formula  symmetry  functional  result
Ba3MoS6  P1  DFT (r2SCAN)  ρ 4.11 g cm⁻³; energy relative to the most stable decomposition products 69 meV/atom; atomisation energy per atom 4.64 eV atom⁻¹
tetragonal GdRh<sub>2</sub>Si<sub>2</sub>  I4/mmm, No. 139  DFT (r2SCAN)  formation energy -1.17 eV atom⁻¹